Computed values

Crystal  Symmetry  Case  Functional  Result
Sc3N2S  P63/mmc  -  Meep, on r²SCAN+rVV10  wire-grid extinction ratio at 193 nm 32.4 dB; wire-grid transmittance at 193 nm 26 %
tetragonal Nb2Rh2InSb  No. 122  -  r2SCAN meta-GGA  electron density of states mass 0.47 m_e; effective density of conduction states at 300 K 8.2e+18 per cm³; distance to the next conduction band 0.00 eV; hole mass 0.38 m_e; hole density of states mass 0.73 m_e; effective density of valence states at 300 K 1.6e+19 per cm³
cubic IrPdCuGa  No. 216  -  SOGGA  lowest optical phonon at the zone centre (negative if imaginary) 152.8 cm⁻¹
cubic ScH3  -  electrons  HSE06 + spin-orbit coupling  highest power factor over relaxation time (300 K) 1.8 ×10¹⁰ W/(m K² s); highest power factor over relaxation time (600 K) 6.7 ×10¹⁰ W/(m K² s); highest power factor over relaxation time (900 K) 14 ×10¹⁰ W/(m K² s)
trigonal SrMn2P2  No. 164  -  PET-OMat-S (machine-learned potential)  formation energy -0.7 eV/atom
tetragonal RuPd2Al3  No. 123  -  r2SCAN meta-GGA  resistivity times mean free path along worst axis 28.7 ×10⁻¹⁶ Ω m²
trigonal PbNi2F9  No. 150  -  r2SCAN meta-GGA  density 5.42 g/cm³; energy above competing phases 46 meV/atom; cohesive energy 3.71 eV/atom
NiAs-type LaI  -  -  r²SCAN+rVV10  field gradient's asymmetry (La) 0.00; field gradient's asymmetry (I) 0.00